{"formula": "B1 Hf1 Ir1 Ru2", "sg": "P4/mmm", "xc": "r²SCAN", "Ru quadrupolar coupling constant CQ (absolute value) [MHz]": 57.6, "EFG asymmetry parameter η at the B site": 0.00}
{"formula": "FeAgZn2", "sg": "R-3m", "xc": "r²SCAN", "Zn quadrupolar coupling constant CQ (absolute value) [MHz]": 8.77, "highest-frequency Zn NQR line [MHz]": 2.63}
{"formula": "B2 Ca1 Co1 Fe1", "sg": "I-4m2", "xc": "r²SCAN", "B quadrupolar coupling constant CQ (absolute value) [MHz]": 1.43, "highest-frequency B NQR line [MHz]": 0.718}
{"formula": "Ca1 Ru2 Si2", "sg": "Fddd", "xc": "r²SCAN", "Ru quadrupolar coupling constant CQ (absolute value) [MHz]": 123, "highest-frequency Ru NQR line [MHz]": 37.0, "silicon electric field gradient (Vzz) [×10²¹ V/m²]": 6.72, "EFG asymmetry parameter η at the Si site": 0.76}
{"formula": "Ba1 O8 Te1 V2", "sg": "C2/m", "xc": "r²SCAN", "V quadrupolar coupling constant CQ (absolute value) [MHz]": 2.30, "highest-frequency V NQR line [MHz]": 0.460, "tellurium electric field gradient (Vzz) [×10²¹ V/m²]": 3.16, "EFG asymmetry parameter η at the Te site": 0.21}
{"formula": "B2 Ca1 Ga2 O7", "sg": "R32", "xc": "r²SCAN", "Ga quadrupolar coupling constant CQ (absolute value) [MHz]": 32.9, "highest-frequency Ga NQR line [MHz]": 16.4, "boron electric field gradient (Vzz) [×10²¹ V/m²]": 2.67, "EFG asymmetry parameter η at the B site": 0.00, "B quadrupolar coupling constant CQ (absolute value) [MHz]": 2.62, "highest-frequency B NQR line [MHz]": 1.31}
{"formula": "Eu1 H6 Mg2", "sg": "P4/mmm", "xc": "r²SCAN", "Mg quadrupolar coupling constant CQ (absolute value) [MHz]": 3.41, "highest-frequency Mg NQR line [MHz]": 1.02}
{"formula": "ZnCrP2O7", "sg": "P21/c", "xc": "r2SCAN+U", "Cr quadrupolar coupling constant CQ (absolute value) [MHz]": 20.4, "highest-frequency Cr NQR line [MHz]": 10.6}
{"formula": "Cu1 Ga6 Mg2", "sg": "C2/m", "xc": "r²SCAN", "Cu quadrupolar coupling constant CQ (absolute value) [MHz]": 4.82, "highest-frequency Cu NQR line [MHz]": 2.41}
{"formula": "Au1 S3 Sc1 Sr1", "sg": "P21/m", "xc": "r²SCAN", "Sc quadrupolar coupling constant CQ (absolute value) [MHz]": 6.68, "highest-frequency Sc NQR line [MHz]": 1.31}
{"formula": "Cr2Pd9Cu", "sg": "P4/mmm", "xc": "r²SCAN", "Cu quadrupolar coupling constant CQ (absolute value) [MHz]": 1.72, "highest-frequency Cu NQR line [MHz]": 0.859}
{"formula": "Al1 Mg1 Ru1", "sg": "I4mm", "xc": "r²SCAN", "Ru quadrupolar coupling constant CQ (absolute value) [MHz]": 61.7, "highest-frequency Ru NQR line [MHz]": 18.5, "aluminum electric field gradient (Vzz) [×10²¹ V/m²]": 2.13, "EFG asymmetry parameter η at the Al site": 0.00, "Al quadrupolar coupling constant CQ (absolute value) [MHz]": 7.56, "highest-frequency Al NQR line [MHz]": 2.27}
{"formula": "Ti3CoAl3Si2", "sg": "P-62m", "xc": "r²SCAN", "Co quadrupolar coupling constant CQ (absolute value) [MHz]": 13.1, "highest-frequency Co NQR line [MHz]": 2.82, "aluminum electric field gradient (Vzz) [×10²¹ V/m²]": -1.62, "EFG asymmetry parameter η at the Al site": 0.34, "Al quadrupolar coupling constant CQ (absolute value) [MHz]": 5.73, "highest-frequency Al NQR line [MHz]": 1.68}
{"formula": "Al1 Gd3 Mn1 S7", "sg": "P63", "xc": "r²SCAN", "Mn quadrupolar coupling constant CQ (absolute value) [MHz]": 1.74, "highest-frequency Mn NQR line [MHz]": 0.522, "aluminum electric field gradient (Vzz) [×10²¹ V/m²]": -0.25, "EFG asymmetry parameter η at the Al site": 0.01, "Al quadrupolar coupling constant CQ (absolute value) [MHz]": 0.897, "highest-frequency Al NQR line [MHz]": 0.269}
{"formula": "Br6 K1 Na1 Sn1", "sg": "P-31c", "xc": "r2SCAN+rVV10", "Br quadrupolar coupling constant CQ (absolute value) [MHz]": 288, "highest-frequency Br NQR line [MHz]": 145}
{"formula": "Cu1 Ga1 S1 Se1", "sg": "Cc", "xc": "r²SCAN", "S quadrupolar coupling constant CQ (absolute value) [MHz]": 11.8, "highest-frequency S NQR line [MHz]": 6.70}
{"formula": "Bi2 Hf3 Pt1 Zr3", "sg": "P-62m", "xc": "r²SCAN", "Zr quadrupolar coupling constant CQ (absolute value) [MHz]": 27.9, "highest-frequency Zr NQR line [MHz]": 7.45, "EFG asymmetry parameter η at the Bi site": 0.00}
{"formula": "ScInSn2", "sg": "P4/mmm", "xc": "r²SCAN", "In quadrupolar coupling constant CQ (absolute value) [MHz]": 124, "highest-frequency In NQR line [MHz]": 20.7, "tin electric field gradient (Vzz) [×10²¹ V/m²]": 15.8, "EFG asymmetry parameter η at the Sn site": 0.31}
{"formula": "Ba1 Cu1 O3 Sr1", "sg": "C2/m", "xc": "r2SCAN+U", "Sr quadrupolar coupling constant CQ (absolute value) [MHz]": 8.12, "highest-frequency Sr NQR line [MHz]": 1.34, "copper electric field gradient (Vzz) [×10²¹ V/m²]": 2.12, "EFG asymmetry parameter η at the Cu site": 0.70, "Cu quadrupolar coupling constant CQ (absolute value) [MHz]": 11.3, "highest-frequency Cu NQR line [MHz]": 6.09}
{"formula": "Mn1 Pt14 Ta1", "sg": "P4/mmm", "xc": "r²SCAN", "Mn quadrupolar coupling constant CQ (absolute value) [MHz]": 3.80, "highest-frequency Mn NQR line [MHz]": 1.14}
{"formula": "Be1 I4 Na1 Rb1", "sg": "P21/m", "xc": "r2SCAN+rVV10", "Na quadrupolar coupling constant CQ (absolute value) [MHz]": 1.03, "highest-frequency Na NQR line [MHz]": 0.549, "beryllium electric field gradient (Vzz) [×10²¹ V/m²]": 0.046, "EFG asymmetry parameter η at the Be site": 0.94, "Be quadrupolar coupling constant CQ (absolute value) [MHz]": 0.059, "highest-frequency Be NQR line [MHz]": 0.034}
{"formula": "MoMnPd4", "sg": "P4/mmm", "xc": "r²SCAN", "Mn quadrupolar coupling constant CQ (absolute value) [MHz]": 18.8, "highest-frequency Mn NQR line [MHz]": 5.64}
{"formula": "F6 Na1 Rb1 Si1", "sg": "P312", "xc": "r²SCAN", "Na quadrupolar coupling constant CQ (absolute value) [MHz]": 2.92, "highest-frequency Na NQR line [MHz]": 1.46, "silicon electric field gradient (Vzz) [×10²¹ V/m²]": 0.071, "EFG asymmetry parameter η at the Si site": 0.00, "fluorine electric field gradient (Vzz) [×10²¹ V/m²]": 11.7, "EFG asymmetry parameter η at the F site": 0.08}
{"formula": "ordered Hf0.5Zr0.5", "sg": "P-6m2", "xc": "r²SCAN", "Zr quadrupolar coupling constant CQ (absolute value) [MHz]": 15.2, "highest-frequency Zr NQR line [MHz]": 4.57}